With DFT-r2SCAN, we obtain for Mo1 Si6 Zr1 (P4/mmm, no. 123) a net magnetic moment of 0.48 μB/formula unit. With r2SCAN+U, we obtain for Li2RaCoO4 (I-42m) a net magnetic moment of 5.00 μB/formula unit.